{"compound": "GdMgAu", "space_group": "P-62m", "system": "155Gd Mössbauer spectrum", "method": "r²SCAN", "isomer shift against a source in SmPd3 (Gd) [mm/s]": 0.28}